First-principles data

When Ag3GeF7 (R3m) (on the lattice of Ag3TiF7) is calculated with r2SCANh, the onset of strong absorption (10 per μm) is 4.072 eV, the reflectance at 589 nm is 7.294 %, the refractive index at 589 nm is 1.740, the extinction coefficient at 589 nm is 0.000, the refractive index at 193 nm is 1.572 and the extinction coefficient at 193 nm is 0.310.
When ordered ZnSe0.2Te0.8 (I-4) (on the lattice of Zn5STe4) is calculated with GW (G₀W₀@r2SCAN), the onset of strong absorption (10 per μm) is 3.562 eV, the reflectance at 589 nm is 22.98 %, the refractive index at 589 nm is 2.842, the extinction coefficient at 589 nm is 0.000, the refractive index at 193 nm is 1.958 and the extinction coefficient at 193 nm is 2.503.
We ran r²SCAN on Be8CoIrAl2 (P-4m2) (at 1.5 GPa) and found that its onset of strong absorption (10 per μm) is 1.094 eV, its reflectance at 589 nm is 48.18 %, its refractive index at 589 nm is 4.758, its extinction coefficient at 589 nm is 1.891, its refractive index at 193 nm is 2.083 and its extinction coefficient at 193 nm is 2.600.
We ran LC-ωPBE on Sr2CdPBi (Cmc21) and found that its onset of strong absorption (10 per μm) is 5.763 eV, its reflectance at 589 nm is 17.99 %, its refractive index at 589 nm is 2.473, its extinction coefficient at 589 nm is 0.000, its refractive index at 193 nm is 3.869 and its extinction coefficient at 193 nm is 0.535.
When SiSe2 (silicon diselenide) (Ibam) (at 6 GPa) is calculated with LAK, the onset of strong absorption (10 per μm) is 3.478 eV, the reflectance at 589 nm is 21.70 %, the refractive index at 589 nm is 2.744, the extinction coefficient at 589 nm is 0.000, the refractive index at 193 nm is 3.076 and the extinction coefficient at 193 nm is 1.891.
We ran TASK on Sr2H2O2ClBr (P3m1) and found that its onset of strong absorption (10 per μm) is 8.270 eV, its reflectance at 589 nm is 5.084 %, its refractive index at 589 nm is 1.582, its extinction coefficient at 589 nm is 0.000, its refractive index at 193 nm is 1.757 and its extinction coefficient at 193 nm is 0.000.
When Mg4ZnHgAs4 (P3m1) (1 + 1 superlattice) is calculated with WC, the onset of strong absorption (10 per μm) is 1.359 eV, the reflectance at 589 nm is 44.94 %, the refractive index at 589 nm is 4.492, the extinction coefficient at 589 nm is 1.573, the refractive index at 193 nm is 0.887 and the extinction coefficient at 193 nm is 2.341.
We ran MS1 on Sc4P2SbAsO16 (Immm) (+2.4% uniaxial strain along [010]) and found that its onset of strong absorption (10 per μm) is 5.098 eV, its reflectance at 589 nm is 12.58 %, its refractive index at 589 nm is 2.099, its extinction coefficient at 589 nm is 0.003, its refractive index at 193 nm is 2.388 and its extinction coefficient at 193 nm is 0.861.
When CsICl6 (R-3) (-4.5% biaxial strain in the (0001) plane, other dimensions held) is calculated with PBEsol, the onset of strong absorption (10 per μm) is 2.364 eV, the reflectance at 589 nm is 27.21 %, the refractive index at 589 nm is 3.181, the extinction coefficient at 589 nm is 0.007, the refractive index at 193 nm is 1.398 and the extinction coefficient at 193 nm is 0.000.